First-principles data

According to PBEsol, ordered Ba0.5Sr0.5HgSb (P-3m1) has a cell volume (6 atoms) of 183.1 Å³. According to HSE06, B2 potassium fluoride has a cell volume of 33.56 Å³ and a number of atoms in the cell of 2. According to r2SCAN, ZrNi4Al8 (I4/mmm) has a cell volume of 362.7 Å³, a number of atoms in the cell of 26 and a volume per atom of 13.95 Å³. According to PBEsol, MnZnO2 (Cm) has a cell volume of 96.81 Å³ and a number of formula units Z of 2. According to r2SCAN, HfTi2GeO8 (C2/m) has a cell volume (Z = 2) of 255.2 Å³. According to PET-OMAD-S (machine-learned potential), LiGa2 (Fm-3m) has a cell volume of 200.2 Å³, a number of formula units Z of 4 and a volume per atom of 16.68 Å³. According to HSE06, aragonite calcium carbonate has a cell volume (Z = 4) of 228.2 Å³. According to PET-MAD-S 1.6 (machine-learned potential), Zn2SnTe2Se2 (P2) has a cell volume (Z = 1) of 202.6 Å³. At the r2SCAN+U level, GeWO4 (Cmmm) shows a cell volume (12 atoms) of 125.0 Å³. According to PBE+D3, ordered GaP0.5As0.5 (P3m1) (remark: doubtful: the cell isn't fully relaxed) has a cell volume (4 atoms) of 88.00 Å³. At the PBEsol level, WV3C4 (Amm2) shows a cell volume of 184.2 Å³, a number of atoms in the cell of 16 and a volume per atom of 11.51 Å³. At the r2SCAN level, La2RhCu (Amm2) shows a cell volume (Z = 2) of 193.6 Å³.